DFT results

Ti4NbC4 (I4/m); DFT-r2SCAN; vibrational entropy at 50 K 3.6 J/(mol K); vibrational entropy at 100 K 21.6 J/(mol K); vibrational entropy at 200 K 77.4 J/(mol K); vibrational entropy at 298 K 133.2 J/(mol K); vibrational entropy at 600 K 263.7 J/(mol K); vibrational entropy at 1000 K 371.7 J/(mol K)
In2TiO5 (Cmcm); DFT-r2SCAN; vibrational entropy at 50 K 10.4 J/(mol K); vibrational entropy at 100 K 40.0 J/(mol K); vibrational entropy at 200 K 106.4 J/(mol K); vibrational entropy at 298 K 162.4 J/(mol K); vibrational entropy at 600 K 283.2 J/(mol K); vibrational entropy at 1000 K 380.0 J/(mol K)
Sr2HoMoO6 (P21/c); r²SCAN+U; vibrational entropy at 50 K 19 J/(mol K); vibrational entropy at 100 K 68 J/(mol K); vibrational entropy at 200 K 164 J/(mol K); vibrational entropy at 298 K 240 J/(mol K); vibrational entropy at 600 K 395 J/(mol K); vibrational entropy at 1000 K 518 J/(mol K)
Ga2Te5 (I4/m); r²SCAN+rVV10; vibrational entropy at 50 K 55.3 J/(mol K); vibrational entropy at 100 K 133.0 J/(mol K); vibrational entropy at 200 K 238.0 J/(mol K); vibrational entropy at 298 K 304.5 J/(mol K); vibrational entropy at 600 K 424.2 J/(mol K); vibrational entropy at 1000 K 513.1 J/(mol K)
24R-SiC (R3m); DFT-r2SCAN; vibrational entropy at 50 K 0.2 J/(mol K); vibrational entropy at 100 K 1.4 J/(mol K); vibrational entropy at 200 K 7.8 J/(mol K); vibrational entropy at 298 K 16.2 J/(mol K); vibrational entropy at 600 K 40.6 J/(mol K); vibrational entropy at 1000 K 63.2 J/(mol K) [experiment: SiC (phase not stated): standard entropy 16.61 J/(mol K) (298.15 K)]
LaMn4Al8 (I4/mmm); DFT-r2SCAN; vibrational entropy at 50 K 14 J/(mol K); vibrational entropy at 100 K 77 J/(mol K); vibrational entropy at 200 K 221 J/(mol K); vibrational entropy at 298 K 330 J/(mol K); vibrational entropy at 600 K 545 J/(mol K); vibrational entropy at 1000 K 707 J/(mol K)
Sr2Cu2ZnO2S2 (I4/mmm); DFT-r2SCAN; vibrational entropy at 50 K 35.1 J/(mol K); vibrational entropy at 100 K 103.5 J/(mol K); vibrational entropy at 200 K 214.2 J/(mol K); vibrational entropy at 298 K 292.5 J/(mol K); vibrational entropy at 600 K 441.0 J/(mol K); vibrational entropy at 1000 K 554.4 J/(mol K)
CdBeTe2 (Pna21); r²SCAN+rVV10; vibrational entropy at 50 K 25.6 J/(mol K); vibrational entropy at 100 K 61.2 J/(mol K); vibrational entropy at 200 K 112.0 J/(mol K); vibrational entropy at 298 K 146.8 J/(mol K); vibrational entropy at 600 K 212.8 J/(mol K); vibrational entropy at 1000 K 263.2 J/(mol K)